Calculated properties

- monoclinic La2MnO6Zn: r2SCAN+U mean spins with what they induce (Mn) 3 μB
- rhombohedral F6GaSr (R-3m, rhombohedral): r2SCAN meta-GGA mean spins with what they induce (F) 0.17 μB
- monoclinic Ga4LiO8V (C2/m, monoclinic): r2SCAN+U mean spins with what they induce (V) 2 μB
- CaY2Mg5 (I4/mmm): r2SCAN meta-GGA mean spins with what they induce (Y) 0.42 μB
- tetragonal BaCuLa2O5 (I4cm, tetragonal): r2SCAN+U mean spins with what they induce (Cu) 1 μB
- monoclinic O6PtRuSr2 (C2/m, monoclinic): r2SCAN meta-GGA mean spins with what they induce (Pt) 0.61 μB, mean spins with what they induce (Ru) 2.6 μB
- rhombohedral CNiO3 (R-3c, rhombohedral): r2SCAN+U mean spins with what they induce (Ni) 2 μB
- melilite-type Ge2MnOS6Sr2: r2SCAN meta-GGA mean spins with what they induce (Mn) 5 μB
- tetragonal F6MnNaRb2 (I4/mmm, tetragonal): r2SCAN+U mean spins with what they induce (Mn) 4 μB
- monoclinic MnNaO4Rb2 (P21/m, monoclinic): r2SCAN+U mean spins with what they induce (Mn) 2 μB
- CsGdCdSe3 (Cmcm): r2SCAN+rVV10 mean spins with what they induce (Gd) 7 μB